Q: What does PBEsol give for Eu2O2S in P-3m1?
A: The cell volume V (Z = 1) is 84.76 Å³.

Task: estimate the r²SCAN+rVV10 result for TiSSe in P-3m1, trigonal.
Answer: cell volume V 124.0 Å³ and number of formula units Z 2